First-principles data

Within r2SCAN meta-GGA, IrThGe in Amm2, orthorhombic is found to have a unit-cell volume (Z = 6) of 390.4 Å³.

Zn12Mg in I4/mmm, tetragonal was studied in r2SCAN meta-GGA, where its unit-cell volume equals 390.0 Å³ and its number of atoms in the cell equals 26.

Within DFT (PBEsol), A15 PtMo3 in Pm-3n, cubic is found to have a unit-cell volume (Z = 2) of 121.8 Å³.

CdGaInO4 in R3m, rhombohedral was studied in PET-OMat-S (machine-learned potential), where its unit-cell volume (hexagonal axes, Z = 3) equals 279.6 Å³.

ilmenite-type MgSnO3 in R-3 was studied in DFT (PBE), where its unit-cell volume (hexagonal axes) equals 351.0 Å³ and its number of formula units Z equals 6.

Within r²SCAN+rVV10, SnPbSeTe in Pmn21 is found to have a unit-cell volume (Z = 2) of 246.6 Å³.

Mo3Ni2O8 in P63mc, hexagonal was studied in DFT (PBE), where its unit-cell volume (26 atoms) equals 287.8 Å³.

LaAs2 in Cmce, orthorhombic was studied in r²SCAN+rVV10, where its unit-cell volume (Z = 8) equals 595.9 Å³.

Within rVV10, TiZr2HfTe8 in P2/m, monoclinic is found to have a unit-cell volume of 365.6 Å³ and a number of formula units Z of 1.

Within rev-vdW-DF2, montroydite (HgO) in Pnma, orthorhombic is found to have a unit-cell volume (8 atoms) of 133.2 Å³.

Sn3AlBa in I4mm, tetragonal was studied in r2SCAN meta-GGA, where its unit-cell volume (10 atoms) equals 297.6 Å³.

Ca2BaBr6 in I-42m, tetragonal was studied in r²SCAN+rVV10, where its unit-cell volume equals 664.7 Å³ and its number of atoms in the cell equals 18.

CaTlNa2F8 in Pmmm, orthorhombic was studied in r2SCAN meta-GGA, where its unit-cell volume (Z = 1) equals 156.6 Å³.

Within N12, BaAg2Zn in R-3m is found to have a unit-cell volume (hexagonal axes) of 312.2 Å³ and a number of formula units Z of 3.

Within DFT (PBE), ZrGe3O8 in C222 is found to have a unit-cell volume (24 atoms) of 291.1 Å³.

Within r2SCAN meta-GGA, HgCdAu4Br8 in Amm2, orthorhombic is found to have a unit-cell volume of 886.5 Å³ and a number of formula units Z of 2.